Calculated properties

CsP2AtO8 [C2/m] was studied in DFT (r2SCAN), where its V_zz(Cs) equals -5.77 ×10²¹ V/m², its electric field gradient asymmetry η at the cesium nucleus equals 0.45, its Cs quadrupolar coupling constant C_Q (absolute value) equals 0.479 MHz, its highest-frequency Cs NQR line equals 0.100 MHz, its V_zz(P) equals -5.37 ×10²¹ V/m² and its electric field gradient asymmetry η at the phosphorus nucleus equals 0.11.
Within DFT (r2SCAN), ZrNi9Zn2 [P4/mmm] is found to have a V_zz(Zr) of 0.39 ×10²¹ V/m², an electric field gradient asymmetry η at the zirconium nucleus of 0.00, a Zr quadrupolar coupling constant C_Q (absolute value) of 1.67 MHz, a highest-frequency Zr NQR line of 0.502 MHz, a V_zz(Zn) of 0.13 ×10²¹ V/m² and an electric field gradient asymmetry η at the zinc nucleus of 0.00.
SnPbCd2Cs4 [Amm2] was studied in DFT (r2SCAN), where its V_zz(Cd) equals -23.7 ×10²¹ V/m², its electric field gradient asymmetry η at the cadmium nucleus equals 0.33, its V_zz(Pb) equals 13.8 ×10²¹ V/m², its electric field gradient asymmetry η at the lead nucleus equals 0.95, its V_zz(Sn) equals -4.96 ×10²¹ V/m² and its electric field gradient asymmetry η at the tin nucleus equals 0.82.
Within DFT (r2SCAN), Np2LiRbS4 [Cmcm] is found to have a V_zz(Rb) of -1.69 ×10²¹ V/m², an electric field gradient asymmetry η at the rubidium nucleus of 0.28, a Rb quadrupolar coupling constant C_Q (absolute value) of 5.46 MHz, a highest-frequency Rb NQR line of 2.76 MHz, a V_zz(Li) of -0.069 ×10²¹ V/m² and an electric field gradient asymmetry η at the lithium nucleus of 0.10.
Within DFT (r2SCAN), CaPdSn [Pnma] is found to have a V_zz(Ca) of 1.02 ×10²¹ V/m², an electric field gradient asymmetry η at the calcium nucleus of 0.40, a Ca quadrupolar coupling constant C_Q (absolute value) of 1.01 MHz, a highest-frequency Ca NQR line of 0.212 MHz, a V_zz(Pd) of 7.39 ×10²¹ V/m² and an electric field gradient asymmetry η at the palladium nucleus of 0.29.
Within DFT (r2SCAN), Al4Ni2LuLa [Amm2] is found to have a V_zz(La) of 11.2 ×10²¹ V/m², an electric field gradient asymmetry η at the lanthanum nucleus of 0.85, a La quadrupolar coupling constant C_Q (absolute value) of 55.7 MHz, a highest-frequency La NQR line of 11.0 MHz, a V_zz(Lu) of -20.3 ×10²¹ V/m² and an electric field gradient asymmetry η at the lutetium nucleus of 0.67.
Al5Co6Fe [Cmmm] was studied in DFT (r2SCAN), where its V_zz(Fe) equals -0.79 ×10²¹ V/m² and its electric field gradient asymmetry η at the iron nucleus equals 0.61.
GaAgSr [Pnma] was studied in DFT (r2SCAN), where its V_zz(Sr) equals 1.98 ×10²¹ V/m², its electric field gradient asymmetry η at the strontium nucleus equals 0.04, its Sr quadrupolar coupling constant C_Q (absolute value) equals 14.6 MHz, its highest-frequency Sr NQR line equals 2.43 MHz, its V_zz(Ag) equals 7.40 ×10²¹ V/m² and its electric field gradient asymmetry η at the silver nucleus equals 0.19.
Within r²SCAN+U, NpSrTl2F8 [Pmmm] is found to have a V_zz(Tl) of 9.34 ×10²¹ V/m², an electric field gradient asymmetry η at the thallium nucleus of 0.99, a V_zz(Sr) of -5.21 ×10²¹ V/m², an electric field gradient asymmetry η at the strontium nucleus of 0.65, a Sr quadrupolar coupling constant C_Q (absolute value) of 38.4 MHz and a highest-frequency Sr NQR line of 6.18 MHz.
Within DFT (r2SCAN), Hf2CP [R-3m] is found to have a V_zz(Hf) of 2.43 ×10²¹ V/m², an electric field gradient asymmetry η at the hafnium nucleus of 0.00, a Hf quadrupolar coupling constant C_Q (absolute value) of 198 MHz, a highest-frequency Hf NQR line of 42.3 MHz, a V_zz(C) of -0.04 ×10²¹ V/m² and a V_zz(P) of -0.18 ×10²¹ V/m².
Within DFT (r2SCAN), Au4Pd2Hf [C2/m] is found to have a V_zz(Hf) of -4.76 ×10²¹ V/m², a Hf quadrupolar coupling constant C_Q (absolute value) of 388 MHz, a highest-frequency Hf NQR line of 74.6 MHz, a V_zz(Pd) of -5.67 ×10²¹ V/m² and an electric field gradient asymmetry η at the palladium nucleus of 0.15.
Within DFT (r2SCAN), CuGaSeS [Cc] is found to have a V_zz(Cu) of 1.84 ×10²¹ V/m², an electric field gradient asymmetry η at the copper nucleus of 0.62, a Cu quadrupolar coupling constant C_Q (absolute value) of 9.78 MHz, a highest-frequency Cu NQR line of 5.19 MHz, a V_zz(Ga) of -0.50 ×10²¹ V/m² and an electric field gradient asymmetry η at the gallium nucleus of 0.33.
Within DFT (r2SCAN), SnHf2P [R3m] is found to have a V_zz(Sn) of -22.8 ×10²¹ V/m², an electric field gradient asymmetry η at the tin nucleus of 0.00, a V_zz(P) of 0.44 ×10²¹ V/m² and an electric field gradient asymmetry η at the phosphorus nucleus of 0.00.
Within DFT (r2SCAN), InCuSrP2 [C2/m] is found to have a V_zz(Sr) of 3.07 ×10²¹ V/m², an electric field gradient asymmetry η at the strontium nucleus of 0.97, a Sr quadrupolar coupling constant C_Q (absolute value) of 22.7 MHz, a highest-frequency Sr NQR line of 3.47 MHz, a V_zz(Cu) of 10.8 ×10²¹ V/m² and an electric field gradient asymmetry η at the copper nucleus of 0.05.
Within DFT (r2SCAN), Ga2Ni9V [P4/mmm] is found to have a V_zz(V) of 1.08 ×10²¹ V/m², an electric field gradient asymmetry η at the vanadium nucleus of 0.00, a V quadrupolar coupling constant C_Q (absolute value) of 1.36 MHz, a highest-frequency V NQR line of 0.292 MHz, a V_zz(Ga) of 0.30 ×10²¹ V/m² and an electric field gradient asymmetry η at the gallium nucleus of 0.00.
VTiFrF6 [Imma] was studied in r²SCAN+U, where its V_zz(V) equals -2.28 ×10²¹ V/m², its electric field gradient asymmetry η at the vanadium nucleus equals 0.30, its V quadrupolar coupling constant C_Q (absolute value) equals 2.86 MHz and its highest-frequency V NQR line equals 0.607 MHz.
Cr2FeBaO8 [P-1] was studied in r²SCAN+U, where its V_zz(Ba) equals -12.5 ×10²¹ V/m², its electric field gradient asymmetry η at the barium nucleus equals 0.06, its Ba quadrupolar coupling constant C_Q (absolute value) equals 71.3 MHz, its highest-frequency Ba NQR line equals 35.7 MHz, its V_zz(Fe) equals 17.4 ×10²¹ V/m² and its electric field gradient asymmetry η at the iron nucleus equals 0.13.
Pd4Ca3Si2 [C2/m] was studied in DFT (r2SCAN), where its V_zz(Si) equals 3.43 ×10²¹ V/m² and its electric field gradient asymmetry η at the silicon nucleus equals 0.11.
Within r²SCAN+rVV10, CaSr3Ba2S6 [C2/m] is found to have a V_zz(Ba) of 0.34 ×10²¹ V/m², an electric field gradient asymmetry η at the barium nucleus of 0.57, a Ba quadrupolar coupling constant C_Q (absolute value) of 1.94 MHz, a highest-frequency Ba NQR line of 1.02 MHz, a V_zz(Ca) of -0.53 ×10²¹ V/m² and an electric field gradient asymmetry η at the calcium nucleus of 0.52.
Within DFT (r2SCAN), NbAs [P-6m2] is found to have a V_zz(Nb) of -0.70 ×10²¹ V/m², an electric field gradient asymmetry η at the niobium nucleus of 0.00, a Nb quadrupolar coupling constant C_Q (absolute value) of 5.42 MHz, a highest-frequency Nb NQR line of 0.903 MHz, a V_zz(As) of -1.67 ×10²¹ V/m² and an electric field gradient asymmetry η at the arsenic nucleus of 0.00.
Within r²SCAN+rVV10, PaBi3Na3Te8 [R-3m] is found to have a V_zz(Na) of -0.085 ×10²¹ V/m², an electric field gradient asymmetry η at the sodium nucleus of 0.13, a Na quadrupolar coupling constant C_Q (absolute value) of 0.213 MHz, a highest-frequency Na NQR line of 0.107 MHz, a V_zz(Bi) of 6.49 ×10²¹ V/m² and an electric field gradient asymmetry η at the bismuth nucleus of 0.72.
Within r²SCAN+rVV10, SnThCl6 [P-31c] is found to have a V_zz(Cl) of 6.68 ×10²¹ V/m², an electric field gradient asymmetry η at the chlorine nucleus of 0.34, a Cl quadrupolar coupling constant C_Q (absolute value) of 13.2 MHz and a highest-frequency Cl NQR line of 6.72 MHz.
Sr2FeCO3F5 [P21/c] was studied in r²SCAN+U, where its V_zz(Fe) equals 1.32 ×10²¹ V/m², its electric field gradient asymmetry η at the iron nucleus equals 0.11, its V_zz(C) equals 3.03 ×10²¹ V/m² and its electric field gradient asymmetry η at the carbon nucleus equals 0.18.
Al3Cu2NiZr2Y [Amm2] was studied in DFT (r2SCAN), where its V_zz(Y) equals -4.03 ×10²¹ V/m², its electric field gradient asymmetry η at the yttrium nucleus equals 0.86, its V_zz(Zr) equals -5.05 ×10²¹ V/m², its electric field gradient asymmetry η at the zirconium nucleus equals 0.57, its Zr quadrupolar coupling constant C_Q (absolute value) equals 21.5 MHz and its highest-frequency Zr NQR line equals 6.11 MHz.
SiP2O7 [Pa-3] was studied in DFT (r2SCAN), where its V_zz(Si) equals -0.06 ×10²¹ V/m², its electric field gradient asymmetry η at the silicon nucleus equals 0.00, its V_zz(P) equals 5.06 ×10²¹ V/m² and its electric field gradient asymmetry η at the phosphorus nucleus equals 0.00.
Mg3IrAg [Cmcm] was studied in DFT (r2SCAN), where its V_zz(Ag) equals -0.35 ×10²¹ V/m².
GaRh5Ti4 [P4/mmm] was studied in DFT (r2SCAN), where its V_zz(Ga) equals -3.12 ×10²¹ V/m², its electric field gradient asymmetry η at the gallium nucleus equals 0.00, its Ga quadrupolar coupling constant C_Q (absolute value) equals 12.9 MHz and its highest-frequency Ga NQR line equals 6.46 MHz.
SnSc4GeN [Cmcm] was studied in DFT (r2SCAN), where its V_zz(Sn) equals -4.12 ×10²¹ V/m², its electric field gradient asymmetry η at the tin nucleus equals 0.19, its V_zz(Ge) equals -3.29 ×10²¹ V/m², its electric field gradient asymmetry η at the germanium nucleus equals 0.06, its Ge quadrupolar coupling constant C_Q (absolute value) equals 15.6 MHz and its highest-frequency Ge NQR line equals 2.59 MHz.
RhLa4PTe2 [P2/m] was studied in r²SCAN+rVV10, where its V_zz(Rh) equals 12.7 ×10²¹ V/m², its electric field gradient asymmetry η at the rhodium nucleus equals 0.05, its V_zz(P) equals -1.57 ×10²¹ V/m² and its electric field gradient asymmetry η at the phosphorus nucleus equals 0.41.
Within DFT (r2SCAN), Sc4CoGe8 [Pmm2] is found to have a V_zz(Co) of 0.59 ×10²¹ V/m², an electric field gradient asymmetry η at the cobalt nucleus of 0.61, a Co quadrupolar coupling constant C_Q (absolute value) of 6.02 MHz and a highest-frequency Co NQR line of 1.24 MHz.
PtV2N [Cmcm] was studied in DFT (r2SCAN), where its V_zz(N) equals -0.55 ×10²¹ V/m², its electric field gradient asymmetry η at the nitrogen nucleus equals 0.96, its N quadrupolar coupling constant C_Q (absolute value) equals 0.274 MHz and its highest-frequency N NQR line equals 0.271 MHz.
Within r²SCAN+U, OsMn2BiO8 [Cmmm] is found to have a V_zz(Bi) of 44.0 ×10²¹ V/m², an electric field gradient asymmetry η at the bismuth nucleus of 0.94, a Bi quadrupolar coupling constant C_Q (absolute value) of 449 MHz, a highest-frequency Bi NQR line of 69.3 MHz, a V_zz(Mn) of -1.97 ×10²¹ V/m² and an electric field gradient asymmetry η at the manganese nucleus of 0.10.